Simulation summary

formula, symmetry, method, remark, result
Mn2MoN3, Cm, r2SCAN, -, ρ 5.60 g/cm3; decomposition energy ΔE_d (compound minus competing phases) 99 meV per atom; cohesive energy E_c 4.94 eV atom⁻¹
amorphous Sb45Ge19S36, -, r2SCAN+rVV10, a learned potential made the glass, mass density 4.70 g/cm3
amorphous Co47Fe30P23, -, r2SCAN, a learned potential made the glass, mass density 7.62 g/cm3
Eu6Cl3F11, "Pm, No. 6", r2SCAN, -, ρ 5.84 g/cm3; cohesive energy E_c 5.22 eV atom⁻¹; total DOS at the Fermi energy 1.50 per eV per atom